{"formula": "Rh2CoAl3", "sg": "P4/mmm", "xc": "GGA-PBEsol", "unit cell volume [Å³]": 75.19, "number of atoms in the cell": 6}
{"formula": "Po", "sg": "P3221", "xc": "GGA-PBEsol", "conventional cell volume [Å³]": 108.2, "number of atoms in the cell": 3}
{"formula": "ZnBe4Se5", "sg": "Imm2", "xc": "r²SCAN", "volume of the conventional unit cell [Å³]": 364.4, "number of atoms in the cell": 20}
{"formula": "Am(BF4)2", "sg": "C2/m", "xc": "r²SCAN", "unit cell volume [Å³]": 259.4, "number of formula units Z": 2}
{"formula": "SbPS4 (antimony thiophosphate)", "sg": "P-1", "xc": "r2SCAN+rVV10", "unit cell volume (Z = 12) [Å³]": 1846}
{"formula": "ordered ZnS0.25Se0.75", "sg": "R3m", "xc": "PET-OMat-S (machine-learned potential)", "conventional cell volume (hexagonal axes, 24 atoms) [Å³]": 545.9}
{"formula": "Mn2VS4", "sg": "P21/m", "xc": "r2SCAN+rVV10", "cell volume [Å³]": 242.1, "number of atoms in the cell": 14}
{"formula": "PdNi3Ge4", "sg": "Pm", "xc": "DFT-LDA", "unit cell volume (Z = 1) [Å³]": 108.5}
{"formula": "Nb3CoNi2Si3", "sg": "P3m1", "xc": "GGA-PBEsol", "conventional cell volume [Å³]": 132.8, "number of formula units Z": 1, "volume per atom [Å³]": 14.75}
{"formula": "In2Al2P3As", "sg": "Pmm2", "xc": "PET-OMat-S+D3(BJ) (machine-learned potential)", "cell volume V (8 atoms) [Å³]": 186.9}
{"formula": "K2CrO3", "sg": "Cmc21", "xc": "r²SCAN", "cell volume (Z = 4) [Å³]": 435.4}
{"formula": "Ag3OsO6", "sg": "R-3", "xc": "r²SCAN", "unit cell volume (hexagonal axes, Z = 6) [Å³]": 783.0}
{"formula": "CsTl4I5", "sg": "Immm", "xc": "r²SCAN", "unit cell volume [Å³]": 934.3, "number of atoms in the cell": 20, "volume per atom [Å³]": 46.71}
{"formula": "RuNi", "sg": "P4/mmm", "xc": "GGA-PBEsol", "unit-cell volume (2 atoms) [Å³]": 23.81}
{"formula": "LiMgSeH", "sg": "R-3m", "xc": "HSE", "cell volume V (hexagonal axes) [Å³]": 439.8, "number of formula units Z": 6, "volume per atom [Å³]": 18.32}
{"formula": "C7H4Br2Se", "sg": "P21/m", "xc": "r2SCAN+D3(BJ)", "volume of the unit cell (Z = 2) [Å³]": 399.9, "volume per atom [Å³]": 14.28}